Calculated properties

bct In by DFT (PBE) => unit cell volume (2 atoms) 54.91 Å³
Nb11Ru (space group Immm) by DFT (PBEsol) => cell volume V 408.5 Å³, number of formula units Z 2
Ra₂SH₂ (space group I4/mmm) by DFT (PBEsol) => cell volume V (Z = 2) 239.5 Å³
Li2CaC (space group Pmmn) by DFT (r2SCAN) => volume of the conventional unit cell (8 atoms) 112.1 Å³
MgZnO2 (space group P4/nmm) by PET-OMat-S (machine-learned potential) => volume of the conventional unit cell 79.51 Å³, number of atoms in the cell 8, volume per atom 9.939 Å³
Co₆AgAl₂ (space group Fmmm) by hybrid DFT (HSE06) (remark: doubtful: it relaxed to a cell whose proportions differ from the given one's by over 8%) => cell volume (36 atoms) 470.1 Å³
LiTl2InF6 (space group Fm-3m) by DFT (r2SCAN) => volume of the conventional unit cell (40 atoms) 590.8 Å³
ZrFeCo₄ (space group F4̄3m) by DFT (r2SCAN) => cell volume 305.8 Å³, number of atoms in the cell 24
1T-CrTe₂ (space group P3̄m1) by rev-vdW-DF2 => cell volume (Z = 1) 75.59 Å³
Pb₂SiO₄ (space group Cc) by DFT (PBE) => unit cell volume (Z = 4) 532.3 Å³
Ba₃La₃YO₉ (space group R3) by DFT (r2SCAN) => conventional cell volume (hexagonal axes, 48 atoms) 920.2 Å³
Pd4CuAu (space group P4/mmm) by DFT (r2SCAN) => cell volume V (Z = 1) 88.74 Å³, volume per atom 14.79 Å³
antiperovskite Sr₃SnO (space group Pm3̄m) by DFT (PBEsol) => volume of the unit cell 132.6 Å³, number of atoms in the cell 5
ZrSi₂Ge₃ (space group P3m1) by hybrid DFT (HSE06) => cell volume 285.7 Å³, number of formula units Z 2
PtCu (space group P4mm) by MEAM (force field) => volume of the conventional unit cell (Z = 3) 81.09 Å³
ScMoB4 (space group P6/mmm) by DFT (r2SCAN) => cell volume V 55.20 Å³, number of atoms in the cell 6, volume per atom 9.200 Å³
Ca2CuAu (space group Cmmm) by DFT (r2SCAN) => cell volume (8 atoms) 182.2 Å³, volume per atom 22.78 Å³
RbWCl₆ (space group R3̄m) by DFT (PBEsol) => conventional cell volume (hexagonal axes, Z = 3) 658.0 Å³
BaSrPd₂Te₂ (space group Pc) by DFT (r2SCAN) => unit cell volume 341.4 Å³, number of formula units Z 2
Sn3GeTe4 (space group P2/c) by DFT (r2SCAN) => cell volume V 501.4 Å³, number of formula units Z 2, volume per atom 31.34 Å³
Ba2CaSb2 (space group P-3m1) by r2SCAN+rVV10 => cell volume V (5 atoms) 202.8 Å³
ordered Hg₀.₅Zn₀.₅S₀.₂₅Se₀.₇₅ (space group Pm) by DFT (PBEsol) => unit cell volume 197.7 Å³, number of atoms in the cell 8
HgBr2 (space group P3m1) by r2SCAN+rVV10 => cell volume V 264.1 Å³, number of atoms in the cell 9, volume per atom 29.34 Å³
RbCd2SnP3 (space group P42/mmc) by DFT (r2SCAN) => volume of the unit cell (14 atoms) 391.2 Å³